* tetragonal Mn3Ge (I4/mmm): DFT-r2SCAN unit-cell volume (Z = 2) 102.7 Å³
* CuO3Zn2 (P6_3mc): DFT-PBE unit-cell volume 146.4 Å³, number of atoms in the cell 12